Within DFT (r2SCAN), rhombohedral LaZn3 (R-3m, rhombohedral) is found to have a number of electrons in occupied 5d states per La atom of 3.0, an occupied La 5d band centre relative to EF of -1.92 eV, a number of electrons in occupied 4f states per La atom of 0.2, an occupied La 4f band centre relative to EF of -1.19 eV, a number of electrons in occupied 3d states per Zn atom of 10 and an occupied Zn 3d band centre relative to EF of -7.36 eV.

Within DFT (r2SCAN), rhombohedral Sc4RhAgAu2 (R-3m, rhombohedral) is found to have a number of electrons in occupied 5d states per Au atom of 9.6 and an occupied Au 5d band centre relative to EF of -5.37 eV.

monoclinic ZrTiMoO6 (Pc, monoclinic) was studied in r²SCAN+U, where its number of electrons in occupied 4d states per Zr atom equals 1.7, its band center ε_4d − E_VBM of occupied Zr states equals -4.65 eV, its number of electrons in occupied 3d states per Ti atom equals 1.8, its band center ε_3d − E_VBM of occupied Ti states equals -4.54 eV, its number of electrons in occupied 4d states per Mo atom equals 3.7 and its band center ε_4d − E_VBM of occupied Mo states equals -3.80 eV.

hexagonal ordered MnAs0.5P0.5 (P-6m2, hexagonal) was studied in DFT (r2SCAN), where its number of electrons in occupied 3d states per Mn atom equals 5.6, its occupied Mn 3d band centre relative to EF equals -3.34 eV, its number of electrons in occupied 4s states per As atom equals 1.7, its occupied As 4s band centre relative to EF equals -11.77 eV, its number of electrons in occupied 4p states per As atom equals 3.9 and its occupied As 4p band centre relative to EF equals -3.99 eV.

triclinic C12H13CuN3O8 (P-1, triclinic) was studied in r²SCAN+rVV10, where its number of electrons in occupied 2p states per C atom equals 2.6, its band center ε_2p − E_VBM of occupied C states equals -4.73 eV, its number of electrons in occupied 2p states per O atom equals 4.7 and its band center ε_2p − E_VBM of occupied O states equals -3.73 eV.

Within DFT (r2SCAN), orthorhombic Sc3IrAg (Cmcm, orthorhombic) is found to have a number of electrons in occupied 3d states per Sc atom of 1.9, an occupied Sc 3d band centre relative to EF of -1.81 eV, a number of electrons in occupied 5d states per Ir atom of 8.2, an occupied Ir 5d band centre relative to EF of -2.78 eV, a number of electrons in occupied 4d states per Ag atom of 9.7 and an occupied Ag 4d band centre relative to EF of -5.71 eV.

tetragonal RuAuAl2 (P4/mmm, tetragonal) was studied in DFT (r2SCAN), where its number of electrons in occupied 4d states per Ru atom equals 7.7, its occupied Ru 4d band centre relative to EF equals -3.01 eV, its number of electrons in occupied 5d states per Au atom equals 9.6, its occupied Au 5d band centre relative to EF equals -6.24 eV, its number of electrons in occupied 3p states per Al atom equals 2.2 and its occupied Al 3p band centre relative to EF equals -4.93 eV.

monoclinic NiPdTaTe3 (P21/m, monoclinic) was studied in r²SCAN+rVV10, where its number of electrons in occupied 5s states per Te atom equals 1.8, its occupied Te 5s band centre relative to EF equals -11.61 eV, its number of electrons in occupied 5p states per Te atom equals 4.2 and its occupied Te 5p band centre relative to EF equals -3.40 eV.

Within DFT (r2SCAN), La2Y2Ru (C2/m) is found to have a number of electrons in occupied 4d states per Ru atom of 7.4 and an occupied Ru 4d band centre relative to EF of -2.40 eV.

ScNiPt4Ga2 (P4/mmm) was studied in DFT (r2SCAN), where its number of electrons in occupied 4s states per Ga atom equals 1.2, its occupied Ga 4s band centre relative to EF equals -7.93 eV, its number of electrons in occupied 4p states per Ga atom equals 2.4 and its occupied Ga 4p band centre relative to EF equals -4.69 eV.

Within DFT (r2SCAN), rhombohedral Hf3Rh4Zn (R-3m, rhombohedral) is found to have a number of electrons in occupied 5d states per Hf atom of 2.9, an occupied Hf 5d band centre relative to EF of -3.50 eV, a number of electrons in occupied 4d states per Rh atom of 8.4, an occupied Rh 4d band centre relative to EF of -3.38 eV, a number of electrons in occupied 3d states per Zn atom of 10 and an occupied Zn 3d band centre relative to EF of -7.52 eV.

orthorhombic SrMg2In6 (Immm, orthorhombic) was studied in DFT (r2SCAN), where its number of electrons in occupied 5s states per In atom equals 1.2, its occupied In 5s band centre relative to EF equals -5.92 eV, its number of electrons in occupied 5p states per In atom equals 2.5 and its occupied In 5p band centre relative to EF equals -2.66 eV.

Within DFT (r2SCAN), tetragonal Ba3Au2In (P4/mmm, tetragonal) is found to have a number of electrons in occupied 5p states per In atom of 2.7 and an occupied In 5p band centre relative to EF of -0.92 eV.

PbTeS3 (Pnma) was studied in r²SCAN+rVV10, where its number of electrons in occupied 3p states per S atom equals 4.6 and its band center ε_3p − E_VBM of occupied S states equals -2.54 eV.

Within DFT (r2SCAN), CaCu5-type SrCu5 is found to have a number of electrons in occupied 3d states per Cu atom of 9.8 and an occupied Cu 3d band centre relative to EF of -3.09 eV.

Within r²SCAN+U, monoclinic LaY3Ti4O12 (Pm, monoclinic) is found to have a number of electrons in occupied 5d states per La atom of 1.2, a band center ε_5d − E_VBM of occupied La states of -5.43 eV, a number of electrons in occupied 4f states per La atom of 0.3, a band center ε_4f − E_VBM of occupied La states of -4.17 eV, a number of electrons in occupied 4d states per Y atom of 1.2 and a band center ε_4d − E_VBM of occupied Y states of -5.44 eV.

tetragonal YIr2Ge2 (I4/mmm, tetragonal) was studied in DFT (r2SCAN), where its number of electrons in occupied 4d states per Y atom equals 2.1, its occupied Y 4d band centre relative to EF equals -3.12 eV, its number of electrons in occupied 5d states per Ir atom equals 8.1, its occupied Ir 5d band centre relative to EF equals -3.53 eV, its number of electrons in occupied 4s states per Ge atom equals 1.3 and its occupied Ge 4s band centre relative to EF equals -10.27 eV.

Within DFT (r2SCAN), BaCaZn2In2 (P-3m1) is found to have a number of electrons in occupied 5p states per In atom of 3.4 and an occupied In 5p band centre relative to EF of -1.70 eV.

Within DFT (r2SCAN), Ca2Al(SO4)2ClF2·4H2O (I4/m) is found to have a number of electrons in occupied 3p states per Al atom of 0.6, a band center ε_3p − E_VBM of occupied Al states of -5.15 eV, a number of electrons in occupied 1s states per H atom of 0.4, a band center ε_1s − E_VBM of occupied H states of -7.22 eV, a number of electrons in occupied 3p states per S atom of 1.2 and a band center ε_3p − E_VBM of occupied S states of -5.96 eV.

Within DFT (r2SCAN), monoclinic Sc2Ti4Zn3N3 (C2/c, monoclinic) is found to have a number of electrons in occupied 3d states per Sc atom of 1.8, an occupied Sc 3d band centre relative to EF of -2.21 eV, a number of electrons in occupied 3d states per Ti atom of 2.8, an occupied Ti 3d band centre relative to EF of -2.26 eV, a number of electrons in occupied 3d states per Zn atom of 9.9 and an occupied Zn 3d band centre relative to EF of -7.04 eV.

triclinic C21H18Si (P-1, triclinic) was studied in r²SCAN+rVV10, where its number of electrons in occupied 3p states per Si atom equals 2.0, its band center ε_3p − E_VBM of occupied Si states equals -4.08 eV, its number of electrons in occupied 2p states per C atom equals 3.2, its band center ε_2p − E_VBM of occupied C states equals -4.21 eV, its number of electrons in occupied 1s states per H atom equals 0.7 and its band center ε_1s − E_VBM of occupied H states equals -5.17 eV.

Within DFT (r2SCAN), monoclinic La4RuPd2 (C2/m, monoclinic) is found to have a number of electrons in occupied 4d states per Pd atom of 9.3 and an occupied Pd 4d band centre relative to EF of -3.30 eV.

orthorhombic Sc3Rh4Si4 (Immm, orthorhombic) was studied in DFT (r2SCAN), where its number of electrons in occupied 3d states per Sc atom equals 1.9, its occupied Sc 3d band centre relative to EF equals -2.27 eV, its number of electrons in occupied 4d states per Rh atom equals 8.4, its occupied Rh 4d band centre relative to EF equals -3.06 eV, its number of electrons in occupied 3p states per Si atom equals 2.9 and its occupied Si 3p band centre relative to EF equals -3.59 eV.

Within DFT (r2SCAN), La2Co2Si (C2/c) is found to have a number of electrons in occupied 5d states per La atom of 2.4, an occupied La 5d band centre relative to EF of -2.17 eV, a number of electrons in occupied 4f states per La atom of 0.2, an occupied La 4f band centre relative to EF of -1.42 eV, a number of electrons in occupied 3d states per Co atom of 8.0 and an occupied Co 3d band centre relative to EF of -1.50 eV.